First-principles data

V2TaC (space group C2221, #20) by r²SCAN => volume of the conventional unit cell (Z = 4) 205.1 Å³
Sn2CdZnAs4 (space group P1, #1) by GGA-PBEsol => cell volume V (24 atoms) 634.9 Å³
Ni4CdMgO8 (space group F-43m, #216) by LDA => unit-cell volume 558.7 Å³, number of atoms in the cell 56
Zn3CdS3Te (space group Cm, #8) by r²SCAN => conventional cell volume 369.0 Å³, number of formula units Z 2
GaZnSc2 (space group Fm-3m, #225) by OFR2 => volume of the unit cell (Z = 4) 289.3 Å³
Hg5Mg3S6Se2 (space group P3m1, #156) by PET-OMat-S (machine-learned potential) => conventional cell volume 423.0 Å³, number of formula units Z 1, volume per atom 26.44 Å³
MgNiTc2O6 (space group R-3) by r2SCAN+U => unit cell volume (hexagonal axes, 60 atoms) 633.6 Å³, volume per atom 10.56 Å³
ZrSi (space group I41/amd) by r²SCAN => unit cell volume (Z = 8) 281.9 Å³, volume per atom 17.62 Å³
Ta2SrBaO7 (space group Immm, #71) by r²SCAN => unit cell volume (44 atoms) 635.4 Å³
In5AsSb4 (space group I-4, #82) by r²SCAN => volume of the unit cell (20 atoms) 676.3 Å³
CoCe2Ge (space group P21/m, #11) by MACE-MPA-0 (machine-learned potential) => cell volume V (Z = 2) 176.7 Å³
CaLi2GeO4 (space group I-42m, #121) by r²SCAN => unit-cell volume 172.8 Å³, number of atoms in the cell 16